Simulation summary

compound; space group; method; result
MgCd2O3; Cc; r2SCAN; "CV at 50 K 30.6 J/(mol K); CV at 100 K 57.0 J/(mol K); CV at 200 K 99.0 J/(mol K); CV at 298 K 121.2 J/(mol K); CV at 600 K 141.6 J/(mol K); CV at 1000 K 146.4 J/(mol K)"
La4PtTe2Se; P2/m; r²SCAN+rVV10; "E_above_hull 17 meV per atom; cohesive energy of the solid 5.63 eV/atom; total density of states (TDOS) at EF 0.61 per eV per atom; band value of the electronic specific heat coefficient 11.52 mJ/(mol K²); volumetric mass density 7.25 g/cm3; formation energy with SOC -1.776 eV/atom"
IrCo3Ni2; Amm2; PBEsol+DMFT; electronic specific heat coefficient 113.88 mJ/(mol K²)
magnesium iridium aluminum boride (Mg2Ir5AlB2); P4/mbm; r2SCAN; "E_above_hull 0.0 meV per atom; cohesive energy of the solid 6.17 eV/atom; total density of states (TDOS) at EF 0.25 per eV per atom; band value of the electronic specific heat coefficient 5.9 mJ/(mol K²); volumetric mass density 13.66 g/cm3; formation energy with SOC -0.644 eV/atom"
CaAu2Ga2; P4/nmm; r2SCAN; "E_above_hull 0.0 meV per atom; cohesive energy of the solid 3.53 eV/atom; total density of states (TDOS) at EF 0.36 per eV per atom; band value of the electronic specific heat coefficient 4.30 mJ/(mol K²); volumetric mass density 9.40 g/cm3; formation energy with SOC -0.626 eV/atom"
scandium chromium nitride (ScCrN2); R-3m; r2SCAN; "vib. entropy (50 K) 0.8 J/(mol K); vib. entropy (100 K) 7.2 J/(mol K); vib. entropy (200 K) 31.2 J/(mol K); vib. entropy (298 K) 56.0 J/(mol K); vib. entropy (600 K) 114.0 J/(mol K); vib. entropy (1000 K) 162.4 J/(mol K)"
yttrium silver silicide (Y5AgSi2); I4/mcm; r2SCAN; "E_above_hull 35 meV per atom; cohesive energy of the solid 4.67 eV/atom; total density of states (TDOS) at EF 0.61 per eV per atom; band value of the electronic specific heat coefficient 11.52 mJ/(mol K²); volumetric mass density 4.99 g/cm3"
lithium zinc phosphide (Li4ZnP2); I2_12_12_1; r²SCAN+rVV10, quasi-harmonic to first order, at constant pressure, with the electrons' part, if any; r2SCAN isobaric heat capacity at 300 K 153.3 J/(mol K)
CoPt4; I4/m; r2SCAN; "E_above_hull 38 meV per atom; cohesive energy of the solid 5.57 eV/atom; total density of states (TDOS) at EF 0.89 per eV per atom; band value of the electronic specific heat coefficient 10.55 mJ/(mol K²); volumetric mass density 19 g/cm3; formation energy with SOC -0.067 eV/atom"
RhCo2Ir6; Immm; PBEsol+DMFT; electronic specific heat coefficient 29.457 mJ/(mol K²)
Ag2Au3In intermetallic; Pmmn; r2SCAN; "E_above_hull 48 meV per atom; cohesive energy of the solid 3.17 eV/atom; total density of states (TDOS) at EF 0.28 per eV per atom; band value of the electronic specific heat coefficient 3.96 mJ/(mol K²); volumetric mass density 14.16 g/cm3; formation energy with SOC -0.098 eV/atom"
magnesium platinum fluoride (MgPtF6); R-3; r2SCAN; "vib. entropy (50 K) 13.6 J/(mol K); vib. entropy (100 K) 46.4 J/(mol K); vib. entropy (200 K) 116.0 J/(mol K); vib. entropy (298 K) 174.4 J/(mol K); vib. entropy (600 K) 296.8 J/(mol K); vib. entropy (1000 K) 395.2 J/(mol K)"
strontium scandium hafnium oxide (Sr3ScHf2O9); P-3m1; r2SCAN; "E_above_hull 84 meV per atom; cohesive energy of the solid 6.59 eV/atom; total density of states (TDOS) at EF 0.32 per eV per atom; band value of the electronic specific heat coefficient 11.4 mJ/(mol K²); volumetric mass density 6.42 g/cm3; formation energy with SOC -3.410 eV/atom"
SrGeTeO6; P312; r2SCAN; "vib. entropy (50 K) 11.7 J/(mol K); vib. entropy (100 K) 40.5 J/(mol K); vib. entropy (200 K) 104.4 J/(mol K); vib. entropy (298 K) 162.0 J/(mol K); vib. entropy (600 K) 292.5 J/(mol K); vib. entropy (1000 K) 400.5 J/(mol K)"
ScPt2Zn2; P21/m; r2SCAN; "E_above_hull 50 meV per atom; cohesive energy of the solid 4.50 eV/atom; total density of states (TDOS) at EF 0.38 per eV per atom; band value of the electronic specific heat coefficient 4.45 mJ/(mol K²); volumetric mass density 12.13 g/cm3; formation energy with SOC -0.805 eV/atom"
francium rubidium telluride (FrRbTe4); P4/mmm; r²SCAN+rVV10; "E_above_hull 68 meV per atom; total density of states (TDOS) at EF 0.26 per eV per atom; band value of the electronic specific heat coefficient 3.66 mJ/(mol K²); volumetric mass density 5.45 g/cm3; formation energy with SOC -0.670 eV/atom"